DFT results

- interfacial arsenic impurity on silicon lattice sites, ScSi(010) on Si(001), 1.69 x 10^14 cm^-2: r²SCAN (remark: a lone dopant may differ; an idealized interface; this method failed its lab check) partition energy (inside ScSi less inside Si) -1.12 eV